According to r2SCAN, BaSrPdAu (space group Amm2) has a reflectivity at 450 nm of 46 %, a reflectivity at 550 nm of 41 %, a reflectivity at 633 nm of 50 % and a reflectivity at 650 nm of 52 %. At the r²SCAN shifted to the HSE06 gap level, PuCu₂Rb₂S₄ (space group C2/m) shows a calculated excess of the optical onset over the energy gap of 0.22 eV, a direct absorption edge (α = 10 μm⁻¹) of 1.32 eV and a photovoltaic efficiency limit of a 0.5 μm film from direct optical transitions of 26.5 %. According to OFR2, a neutral missing aluminum atom (v_Al) (9-fold site) in Al₅NiSc₃ (space group P31m) (27-atom supercell, elemental reference states) (remark: doubtful: it includes the strain energy of another functional's geometry) has a defect formation enthalpy ΔH_f of 1.7 eV. At the r²SCAN+rVV10 level, RbCmSiS₄ (space group Pnma) shows an absolute local spin moment on curium including SOC of 6.55 Bohr magnetons. According to r²SCAN+rVV10, C₈H₂₄As₆BiN₂RbS₁₂ (space group R-3) has a V_zz(Rb) of -8.03 ×10²¹ V/m², an electric field gradient asymmetry η at the rubidium nucleus of 0.00, a Rb quadrupolar coupling magnitude of 25.9 MHz, a highest Rb NQR frequency of 13.0 MHz, a V_zz(Bi) of 2.97 ×10²¹ V/m² and an electric field gradient asymmetry η at the bismuth nucleus of 0.00. At the r2SCAN level, Ag₂Mg₁₅Ba₂ (space group R-3m) shows a 5p orbital population per Ba atom (occupied states) of 6.0, a barium 5p band centre (filled states only, Fermi level at zero) of -13.74 eV, a 4d orbital population per Ag atom (occupied states) of 9.9 and a silver 4d band centre (filled states only, Fermi level at zero) of -4.66 eV. At the TASK level, CuTiZr₂ (space group P4/mmm) (+1% equibiaxial strain in (100)) shows a density of electronic states g(E) within roughly 0.2 eV on either side of the Fermi level of 0.672 states/eV per atom and an average Fermi velocity of 3.047 10⁵ m/s. According to HSE06 + spin-orbit coupling, CB electrons in Sr₃P₄O₁₃ (space group P-1) has a 300 K Seebeck coefficient when doped to 1e+18 carriers per cubic centimeter of -399 μV K⁻¹, a 300 K Seebeck coefficient when doped to 1e+19 carriers per cubic centimeter of -209 μV K⁻¹ and a 300 K Seebeck coefficient when doped to 1e+20 carriers per cubic centimeter of -66 μV K⁻¹.